Calculated properties

r2SCAN+rVV10 predicts that triclinic Ti$_{3}$W$_{2}$O$_{11}$Cl$_{2}$ [No. 1] has a net magnetic moment of 0.00 μB per formula unit.

PBEsol predicts that tetragonal K$_{2}$Cd$_{2}$OTe$_{2}$ [No. 139] has a net magnetic moment of 0.00 μB per formula unit.

r2SCAN+U gives cubic Tl$_{4}$AgNp$_{3}$O$_{12}$ [No. 229] a net magnetic moment of 0.00 μB per formula unit.

r²SCAN predicts that half-Heusler LiMgSb has a net magnetic moment of 0.00 μB per formula unit.

r2SCAN+rVV10 gives hexagonal Mg$_{2}$RuSi [No. 194] a net magnetic moment of 0.00 μB per formula unit.

r²SCAN predicts that monoclinic K$_{2}$FeS$_{2}$O$_{6}$ [No. 12] has a net magnetic moment of 0.00 μB per formula unit.

r²SCAN predicts that orthorhombic V$_{2}$FeCo$_{2}$ [No. 36] has a net magnetic moment of 0.00 μB per formula unit.

r2SCAN+rVV10 predicts that MgIn4ON4 [Imm2] has a net magnetic moment of 0.00 μB per formula unit.

r2SCAN+rVV10 predicts that cubic Ca$_{3}$AsI$_{3}$ [No. 214] has a net magnetic moment of 0.00 μB per formula unit.

r²SCAN predicts that Y4Co7Sn6 [Im-3m] has a net magnetic moment of 0.00 μB per formula unit.

r²SCAN predicts that FeRuSb4 [P2/m] has a net magnetic moment of 0.00 μB per formula unit.

PBEsol gives rhombohedral Zr$_{3}$Cr$_{2}$C$_{2}$N$_{3}$ [No. 160] (remark: another spin order may be lower) a net magnetic moment of 4.07 μB per formula unit.

r2SCAN+U gives triclinic Ac$_{2}$FePuO$_{8}$ [No. 2] a net magnetic moment of 4.00 μB per formula unit.

r2SCAN+rVV10 gives Ti3(BO3)4 [R-3] a net magnetic moment of 0.00 μB per formula unit.

r²SCAN gives Na14Li [P42/mnm] a net magnetic moment of 0.00 μB per formula unit.

PBE+U gives orthorhombic MnAuFeO$_{4}$ [No. 62] (remark: another spin order may be lower) a net magnetic moment of 8.00 μB per formula unit.

r2SCAN+rVV10 predicts that trigonal RaCa$_{2}$Cl$_{6}$ [No. 162] has a net magnetic moment of 0.00 μB per formula unit.

r2SCAN+rVV10 gives triclinic Nb$_{2}$Br$_{8}$Cl [No. 2] a net magnetic moment of 0.00 μB per formula unit.

r²SCAN predicts that Na2AgP [Cmcm] has a net magnetic moment of 0.00 μB per formula unit.

r²SCAN gives tetragonal Fe$_{3}$Pt$_{4}$Al [No. 123] a net magnetic moment of 10.81 μB per formula unit.

r²SCAN predicts that Ni2Cu [Cmcm] has a net magnetic moment of 1.21 μB per formula unit.

PBEsol gives monoclinic KVO$_{2}$ [No. 12] a net magnetic moment of 0.00 μB per formula unit.

r2SCAN+U predicts that tetragonal Zn$_{3}$Fe$_{9}$O$_{16}$ [No. 115] has a net magnetic moment of 0.00 μB per formula unit.

r²SCAN predicts that orthorhombic LaSn$_{3}$Si$_{3}$ [No. 36] has a net magnetic moment of 0.00 μB per formula unit.

LDA gives Heusler MnCo$_{2}$Sb a net magnetic moment of 5.59 μB per formula unit.

HSE06 predicts that orthorhombic Sr$_{3}$As$_{4}$ [No. 43] has a net magnetic moment of 0.00 μB per formula unit.

r²SCAN gives rhombohedral Mg$_{2}$ScTi$_{3}$S$_{8}$ [No. 166] (remark: the magnetic order is undecided) a net magnetic moment of 0.00 μB per formula unit.

vdW-DF-cx+U predicts that rhombohedral KGdTe$_{2}$ [No. 166] (remark: other calculations of this phase find no net moment) has a net magnetic moment of 7.00 μB per formula unit.

r²SCAN predicts that rhombohedral TaIrPd$_{2}$ [No. 166] has a net magnetic moment of 0.00 μB per formula unit.

r²SCAN predicts that tetragonal Sr$_{2}$CuGa$_{2}$O$_{7}$ [No. 113] has a net magnetic moment of 0.00 μB per formula unit.

r²SCAN predicts that orthorhombic VGa$_{2}$O$_{4}$ [No. 74] (remark: other calculations of this phase find no net moment) has a net magnetic moment of 2.82 μB per formula unit.

r²SCAN gives rhombohedral Co$_{4}$Ga$_{3}$Ge [No. 146] a net magnetic moment of 3.17 μB per formula unit.